Computed values

orthorhombic Zn5Te4Se [Imm2]; HSE06; computed E_g (direct) 2.10 eV
FrCs3Br4 [Cmmm]; r²SCAN; distance from Fr to its farthest first-shell neighbor 3.709 Å